Computed values

GGA-PBEsol run on NbWMo2Si2Ge6 (Imm2) finished: cell volume per atom = 14.7 Å³/atom
SevenNet-l3i5 (machine-learned potential) run on Hf4Zn2Ga5 (#10) finished: cell volume per atom = 17.8 Å³/atom